First-principles data

C7H7NO4 [Pna2_1] by r2SCAN+rVV10 -> volume of the unit cell 700.0 Å³, number of formula units Z 4
Rb2LaBiTe4 [P2/m] by PET-OMAD-S (machine-learned potential) -> volume of the unit cell (Z = 1) 310.8 Å³